formula, symmetry, method, ΔH_mix relative to ZnSe (F-43m) and HgSe (F-43m) [meV atom⁻¹]
Zn3HgSe4, P-43m, revPBE+D3, 10.43